Within rev-vdW-DF2, BaSrI2F2 in P4mm is found to have a unit cell volume of 163.7 Å³ and a number of formula units Z of 1.
Within r²SCAN, Hf2TiN3 in I4/mmm, No. 139 is found to have a cell volume (Z = 2) of 132.2 Å³.